Within DFT-LDA, AuMn (space group Pm-3m) (remark: not the ground state) is found to have a net moment per formula unit of 3.89 μB.
Ni2Sc2Si3 (space group Cmcm) was studied in r2SCAN meta-GGA, where its net moment per formula unit equals 0.00 μB.
Within r2SCAN+U, CaMn3O12Sn4 (space group Im-3) is found to have a net moment per formula unit of 0.00 μB.
Within r2SCAN meta-GGA, AlLaSi2 (space group P-6m2) is found to have a net moment per formula unit of 0.00 μB.
CuMg3O4 (space group Cmmm) was studied in r2SCAN+U, where its net moment per formula unit equals 0.00 μB.
N4WZr2 (space group P-1) was studied in HSE06 hybrid DFT, where its net moment per formula unit equals 0.00 μB.
Within DFT (PBE), FeMo2 (space group Fmmm) (remark: doubtful; another spin order may be lower) is found to have a net moment per formula unit of 2.08 μB.
Within DFT (PBEsol), iron(II) tantalate (space group P42/mnm) (remark: other calculations of this phase find no net moment) is found to have a net moment per formula unit of 4.00 μB.